crystal	space group	system	theory	remark	result
Sc11Co4Al9	Cmmm, orthorhombic	-	r²SCAN	-	mean Sc Bader volume 11.9 Å3; mean Co Bader volume 21.1 Å3; mean Al Bader volume 23.8 Å3
Zn3TeSe2	P3m1	-	r²SCAN	-	volume per atom 24.6 A^3/atom
CaGe2O5	Pbam	-	r2SCAN shifted to the HSE06 gap	-	lowest photon energy with direct absorption coefficient α_dir ≥ 1 μm⁻¹ 5.07 eV; theoretical optical absorption onset relative to Eg 0.19 eV; lowest photon energy with direct absorption coefficient α_dir ≥ 10 μm⁻¹ 6.02 eV; direct-transition absorption coefficient α(589 nm) 0.00 per μm; η_max of an ideal 0.5 μm thick solar cell (direct transitions only) 0.0 %
Mn4Fe3Al	Immm, orthorhombic	-	r²SCAN	-	magnetic moment 0.00 μB per atom
CaRhGe2	Cmcm	-	r²SCAN	-	intraband plasma frequency 4.94 eV; vF,rms 6.66 ×10⁵ m/s; ρ0 × λ 13.8 ×10⁻¹⁶ Ω m²; smallest principal plasma frequency 3.64 eV; maximum plasma frequency 5.97 eV; resistivity–mean free path product along the best axis 9.29 ×10⁻¹⁶ Ω m²
Ga in place of Si at the interface of ZrSi2(010) on Si(001)	-	0.42×10¹⁴ per cm²	r²SCAN	an idealized interface; this method failed its lab check	ΔSBH for electrons (doped − undoped) 0.01 eV
Ra3In2UO9	P-3m1, trigonal	-	r²SCAN	-	me* along c 27 m_0
CsKCdCl4	P2_1/m, monoclinic	-	r2SCAN+rVV10	-	theoretical bandgap 4.44 eV